Simulation summary

- monoclinic NbSbO4 (No. 14): HSE06 formation energy -2.16 eV per atom
- rhombohedral Na4U3RuN8 (No. 166), recoil-free γ-ray resonance absorption by ruthenium-99: r2SCAN isomer shift against Ru metal (Ru) -0.83 mm/s, quadrupole coupling (Ru) -1.13 mm/s, field gradient Vzz (Ru) -14.6 ×10²¹ V/m², field gradient's asymmetry (Ru) 0.00